Simulation summary

With r2SCAN+rVV10, we obtain for Sm(IO3)3·2H2O in P-1 a per-atom electron population of the occupied Sm(5d) states of 1.1, a normalized first moment of the occupied Sm 5d projected density of states about the VBM of -3.21 eV, a per-atom electron population of the occupied H(1s) states of 0.4, a normalized first moment of the occupied H 1s projected density of states about the VBM of -6.51 eV, a per-atom electron population of the occupied I(5p) states of 2.2 and a normalized first moment of the occupied I 5p projected density of states about the VBM of -4.88 eV. Calculations on WHfS2Te2 in P-6m2 with rVV10 yield a compression modulus of 44 GPa. Calculations on the 3C-SiC(100)–ErGa3 interface with r2SCAN with HSE06 band edges (remark: this method failed its lab check; 4f levels left out) yield an n-type barrier height of 0.49 eV and a p-type barrier height of 1.74 eV. With HSE06, we obtain for C8H10N16O5 in C2/c a calculated E_gap of 3.08 eV. Calculations on TiHf2S6 in C2/m (at 300 kelvin) with r2SCAN+rVV10 yield a percentage ratio of third-order to harmonic forces under classical thermal sampling of 17, a percentage contribution of four-phonon processes to the scattering of heat-carrying phonons of 13 and a percentage contribution of tunneling to thermal conductivity of 6. With HSE06, we obtain for a (311)-oriented surface of SnHfBa2O6 in Fm-3m (terminated by a half-occupied layer of Sn over BaO3, from the bulk band edges) an E_vac − E_CBM of 0.64 eV. With HSE06+D3(BJ), we obtain for Pt2VSe3Te3 in P3m1 (remark: doubtful: it includes the strain energy of another functional's geometry) an enthalpy of formation of -0.54 eV atom⁻¹. Calculations on NbSiO4 in I41/amd with r2SCAN and HSE06 yield a clamped-ion dielectric permittivity ε(∞) of 4.11, an ionic dielectric constant of 6.11, a refractive index n of 2.03, a birefringence Δn of 0.111, a reflectance R (hν < Eg) of 0.115 and an optical polarizability of 7.78 Å³ per formula unit. With r2SCAN, we obtain for Al2NiTc2Cr4B6 in Cmmm a net magnetic moment μ of 0.00 μB per atom. Calculations on AlCa3N in Pm-3m with r2SCAN yield an average volume per atom of 23.4 Å³/atom. Calculations on BaSrIn in Pnma with r2SCAN yield a Ba-5d N(EF) per eV per Ba atom of 0.93, a Sr-4d N(EF) per eV per Sr atom of 0.82, an In-5s N(EF) per eV per In atom of 0.023 and an In-5p N(EF) per eV per In atom of 1.83. Calculations on MgSiF6 in Fm-3m with r2SCAN+D4 yield a min. optical phonon freq. at Γ (imag. as negative) of -62.33 cm-1, a mean high-frequency relative permittivity of 1.812, a long-wavelength refractive index n∞ averaged over polarisation directions of 1.346 and an optical anisotropy Δn (ne − no) of 0.000.